cubic CuAgZn2 in Fm-3m, #225 | DFT (PBEsol) | lowest q = 0 optical phonon frequency ν_opt (minus sign if imaginary) 122.3 1/cm
amorphous Si57Y30Sc13 oxynitride with 23% N | DFT (r2SCAN) (remark: a learned potential made the glass) | formation energy per atom -2.812 eV per atom
monoclinic dysprosium oxide in C2/m, #12, dysprosium self-interstitial, at the chemical potential limit most favorable to the defect | r2SCAN with HSE06 band edges (remark: further charges may be stable) | E_form at the VBM (q = +3) -8.88 eV | E_form at the VBM (q = +2) -4.32 eV | E_form at the VBM (q = +1) 0.53 eV | E_form at the VBM (q = 0) 5.93 eV
tetragonal SrRhAl6 in P4/mmm, #123 | DFT (r2SCAN) | ratio of absorption cross-section to particle volume for a small sphere suspended in water at wavelengths of 400 to 700 nm 17 μm²/μm³ | ratio of absorption cross-section to particle volume for a small sphere suspended in water at wavelengths of 700 to 1350 nm 6.1 μm²/μm³
tetragonal Ti2Pd2AlSb in I-42d, #122, titanium vacancy defect | r2SCAN with HSE06 band edges (remark: further charges may be stable) | (-1/0) charge transition level above the VBM 0.40 eV | (-1/0) charge transition level below the CBM 0.46 eV | (-2/-1) charge transition level above the VBM 0.55 eV | (-2/-1) charge transition level below the CBM 0.31 eV | (-3/-2) charge transition level above the VBM 0.59 eV | (-3/-2) charge transition level below the CBM 0.27 eV
orthorhombic B4P3Sb in Amm2, #38, uniaxial strain ε = +1.5% along [001] | DFT (r2SCAN) | unit-cell edge length a 3.323 Å | unit cell dimension b 6.665 Å | lattice parameter c 9.612 Å | crystal density 4.024 g/cc | mean nearest-neighbour (NN) spacing 1.997 Å | shortest center-to-vertex distance in the Sb coordination polyhedron 2.157 Å
KAuP2 in C2/c | DFT (r2SCAN) | hull distance 12 meV atom⁻¹ | E_coh 3.21 eV per atom | crystal density 5.11 g/cc | E_form (SOC) -0.445 eV per atom
rhombohedral AuIrTe2 in R-3m, #166 | DFT (PBEsol) | elastic tensor component C33 248.4 GPa | elastic tensor component C44 9.09 GPa | Poisson's ratio (Hill) 0.377
rhombohedral Pd2Se3 in R-3c, #167 | DFT (r2SCAN) | orbital-resolved DOS at EF for Pd 4d (eV⁻¹ per Pd atom) 0.39 | orbital-resolved DOS at EF for Se 4p (eV⁻¹ per Se atom) 0.45
Ca2Ti6O11N2 in Cm | DFT (r2SCAN) | hole effective mass along [010] 10 m0 | effective mass of holes at an angle of 24° to [101] 16 m0
monoclinic hafnium oxide, lutetium-for-hafnium substitution adjacent to a titanium-for-hafnium substitution | PBE0 | pairing energy for Lu_Hf^• + Ti_Hf^• → (Lu_Hf–Ti_Hf)^•• (energy cost of separating the pair) 0.09 eV | pairing energy for Lu_Hf^× + Ti_Hf^• → (Lu_Hf–Ti_Hf)^• (energy cost of separating the pair) 0.17 eV | pairing energy for Lu_Hf^× + Ti_Hf^× → (Lu_Hf–Ti_Hf)^× (energy cost of separating the pair) 0.17 eV | pairing energy for Lu_Hf′ + Ti_Hf^× → (Lu_Hf–Ti_Hf)′ (energy cost of separating the pair) 0.16 eV | pairing energy for Lu_Hf′ + Ti_Hf′ → (Lu_Hf–Ti_Hf)′′ (energy cost of separating the pair) -0.16 eV | pairing energy for Lu_Hf′ + Ti_Hf′′ → (Lu_Hf–Ti_Hf)′′′ (energy cost of separating the pair) -0.38 eV
RbPbZnBr5 in C2/c | r2SCAN+rVV10 | EFG Vzz (Rb) 3.92 ×10²¹ V/m² | EFG asymmetry parameter η at the Rb site 0.57 | absolute value of eQV_zz/h at the rubidium nucleus 12.6 MHz | highest nuclear quadrupole resonance frequency of rubidium 6.66 MHz | EFG Vzz (Pb) -22.1 ×10²¹ V/m² | EFG asymmetry parameter η at the Pb site 0.19